- Cr2VTe4 [C2/m]: r2SCAN maximum local moment m_max 3.32 Bohr magnetons, magnetization 0.60 T, Fermi-level spin polarization magnitude 98 %, energetic preference for ferromagnetism over the lowest-lying alternative ordering 14 meV per magnetic atom